crystal, symmetry, method, remark, smallest HSE06 direct gap between the first and second conduction bands near the band edge [eV], HSE06 minimum same-k energy spacing from the lowest conduction band to the next near the conduction band minimum (up to 5 eV) [eV]
Zn2BeO3, Imm2, HSE06 hybrid DFT, or more, 3, 5.00